WIr2Cu (space group I4/mmm, no. 139) was studied in PET-OMat-S (machine-learned potential), where its unit cell volume (8 atoms) equals 114.1 Å³.

Within MACE-MPA-0 (machine-learned potential), Ba2Hf2ZrO8 (space group C2/m, no. 12) is found to have a unit cell volume (26 atoms) of 440.1 Å³ and a volume per atom of 16.93 Å³.